## YZrZn$_{2}$ in Amm2
HISS results
cell volume per atom: 21 Å3/atom

## Rb$_{2}$K$_{2}$CdBi$_{2}$ in R-3m, +2% biaxial strain parallel to (10-10)
SevenNet-l3i5 (machine-learned potential) results
cell volume per atom: 53 Å3/atom

## YRhPtZn in F-43m
OFR2 results
cell volume per atom: 17 Å3/atom

## Na$_{2}$AuSbCl$_{6}$ in P1
r²SCAN+rVV10 results
cell volume per atom: 26 Å3/atom